Ti₂Ni (No. 140); r2SCAN meta-GGA; resistivity times mean free path along worst axis: 20.5 ×10⁻¹⁶ Ω m²
Sr2MgNiSn6 (P-3m1); r2SCAN meta-GGA; resistivity times mean free path along worst axis: 32.2 ×10⁻¹⁶ Ω m²
Ni₄CuZn₇ (No. 2); r2SCAN meta-GGA; resistivity times mean free path along worst axis: 12.4 ×10⁻¹⁶ Ω m²
Ba₅Mg (No. 65); r2SCAN meta-GGA; resistivity times mean free path along worst axis: 81.3 ×10⁻¹⁶ Ω m²
VSe₂ (No. 12); r2SCAN+rVV10; resistivity times mean free path along worst axis: 144 ×10⁻¹⁶ Ω m²; spin polarisation of current: -12 %
Cu₂InSn (No. 25); r2SCAN meta-GGA; resistivity times mean free path along worst axis: 13.2 ×10⁻¹⁶ Ω m²
LaZnAl3 (I-4m2); r2SCAN meta-GGA; resistivity times mean free path along worst axis: 28.6 ×10⁻¹⁶ Ω m²
PtCu₂Zn₄ (No. 139); r2SCAN meta-GGA; resistivity times mean free path along worst axis: 17.9 ×10⁻¹⁶ Ω m²
Ti6NbIn5 (Cmmm); r2SCAN meta-GGA; resistivity times mean free path along worst axis: 30.2 ×10⁻¹⁶ Ω m²
Fe₂Ni₅Rh₄ (No. 12); r2SCAN meta-GGA; resistivity times mean free path along worst axis: 14.3 ×10⁻¹⁶ Ω m²; spin polarisation of current: 52 %
Mg₈IrCu₂ (No. 12); r2SCAN meta-GGA; resistivity times mean free path along worst axis: 18.1 ×10⁻¹⁶ Ω m²
Y₂Pt₃GeSi₄ (No. 115); r2SCAN meta-GGA; resistivity times mean free path along worst axis: 38.0 ×10⁻¹⁶ Ω m²
Ni5SbP (P4/mmm); r2SCAN meta-GGA; resistivity times mean free path along worst axis: 12.0 ×10⁻¹⁶ Ω m²; spin polarisation of current: 13 %
HfTaMnFe (No. 99); r2SCAN meta-GGA; resistivity times mean free path along worst axis: 33.9 ×10⁻¹⁶ Ω m²
YMg₁₄Ga (No. 187); r2SCAN meta-GGA; resistivity times mean free path along worst axis: 30.0 ×10⁻¹⁶ Ω m²
LaTiIr (No. 129); r2SCAN meta-GGA; resistivity times mean free path along worst axis: 10.9 ×10⁻¹⁶ Ω m²
HfMo₂ (No. 194); r2SCAN meta-GGA; resistivity times mean free path along worst axis: 17.2 ×10⁻¹⁶ Ω m²
PdPtZn₄ (No. 12); r2SCAN meta-GGA; resistivity times mean free path along worst axis: 14.7 ×10⁻¹⁶ Ω m²
TaRhAuZn (P4mm); r2SCAN meta-GGA; resistivity times mean free path along worst axis: 19.4 ×10⁻¹⁶ Ω m²
Ti₃Ni₂Pd₂As₄ (No. 6); r2SCAN meta-GGA; resistivity times mean free path along worst axis: 165 ×10⁻¹⁶ Ω m²
Pd2AuZn5 (I4/mmm); r2SCAN meta-GGA; resistivity times mean free path along worst axis: 12.9 ×10⁻¹⁶ Ω m²
CaYPd5P2 (P4/mmm); r2SCAN meta-GGA; resistivity times mean free path along worst axis: 51.5 ×10⁻¹⁶ Ω m²
Ba₂Ga₄Al (No. 11); r2SCAN meta-GGA; resistivity times mean free path along worst axis: 57.8 ×10⁻¹⁶ Ω m²
Sr₃La₂CoFe₄O₁₅ (No. 166); r2SCAN+U; resistivity times mean free path along worst axis: 48.8 ×10⁻¹⁶ Ω m²; spin polarisation of current: 100 %
VRhPd (I4mm); r2SCAN meta-GGA; resistivity times mean free path along worst axis: 20.6 ×10⁻¹⁶ Ω m²
Sc₂Ga₂Al (No. 43); r2SCAN meta-GGA; resistivity times mean free path along worst axis: 29.4 ×10⁻¹⁶ Ω m²
Hf4GeC2 (Cmcm); r2SCAN meta-GGA; resistivity times mean free path along worst axis: 30.6 ×10⁻¹⁶ Ω m²
La₃Pd₂Si₂N₃ (No. 139); r2SCAN meta-GGA; resistivity times mean free path along worst axis: 41.5 ×10⁻¹⁶ Ω m²
Co13Zn3 (Amm2); r2SCAN meta-GGA; resistivity times mean free path along worst axis: 13.1 ×10⁻¹⁶ Ω m²; spin polarisation of current: 86 %
Sc₈Ge₃PS₄ (No. 166); r2SCAN meta-GGA; resistivity times mean free path along worst axis: 33.0 ×10⁻¹⁶ Ω m²
LaScCu2 (P4/mmm); r2SCAN meta-GGA; resistivity times mean free path along worst axis: 13.5 ×10⁻¹⁶ Ω m²
Ta₅Ni₄P₄ (No. 87); r2SCAN meta-GGA; resistivity times mean free path along worst axis: 26.9 ×10⁻¹⁶ Ω m²